Calculated properties

Mg2Ba2As2O (I4/mmm); DFT (r2SCAN); crystallographic density Dx: 4.894 g/cm³; mean NN distance: 2.566 Å; lattice parameter along the a axis: 4.431 Å; lattice parameter c: 16.90 Å; average Mg-site bond length (2 nearest neighbors): 2.216 Å
ErFeZn2 (P-3m1); DFT (r2SCAN); crystallographic density Dx: 8.47 g/cm³; formation energy with respect to competing phases: 81 meV/atom; density of states at the Fermi energy: 0.60 per eV per atom
GaInAu (R-3m); DFT (r2SCAN); crystallographic density Dx: 9.89 g/cm³; formation energy with respect to competing phases: 23 meV/atom; cohesive energy per atom: 3.13 eV atom⁻¹; density of states at the Fermi energy: 0.32 per eV per atom
Al2MgSe2S2 (R-3m); r2SCAN+rVV10; crystallographic density Dx: 3.18 g/cm³; formation energy with respect to competing phases: 2 meV/atom; cohesive energy per atom: 4.26 eV atom⁻¹
Ba3.4Te31O65.5 glass; r2SCAN+rVV10 (remark: a learned potential made the glass); mass density ρm: 5.53 g/cm³
Ir2VO7 (Pna21); r2SCAN+rVV10; crystallographic density Dx: 8.71 g/cm³; formation energy with respect to competing phases: 79 meV/atom; cohesive energy per atom: 5.40 eV atom⁻¹; density of states at the Fermi energy: 0.35 per eV per atom
barium titanium oxide (Cmc2_1); DFT (r2SCAN); crystallographic density Dx: 5.81 g/cm³; formation energy with respect to competing phases: 6 meV/atom; cohesive energy per atom: 6.45 eV atom⁻¹ [lab value: BaTiO3 (tetragonal, P4mm): density = 6.08 g/cm³ (293 K)]
ScMgAg2F7 (Imm2); DFT (r2SCAN); crystallographic density Dx: 4.59 g/cm³
amorphous In75Si19Sn6 oxide; r2SCAN+rVV10 (remark: a learned potential made the glass); mass density ρm: 6.15 g/cm³
germanium-tellurium-sulfur glass (8 at.% Ge, 27 at.% Te and 65 at.% S); r2SCAN+rVV10 (remark: a learned potential made the glass); mass density ρm: 3.44 g/cm³
ordered Zr0.5Ti0.5B2 (P6/mmm); DFT (r2SCAN); crystallographic density Dx: 5.37 g/cm³; formation energy with respect to competing phases: 19 meV/atom; cohesive energy per atom: 6.93 eV atom⁻¹; density of states at the Fermi energy: 0.11 per eV per atom
MnNBr (Pmmn); r2SCAN+rVV10; crystallographic density Dx: 4.96 g/cm³; formation energy with respect to competing phases: 265 meV/atom; cohesive energy per atom: 3.82 eV atom⁻¹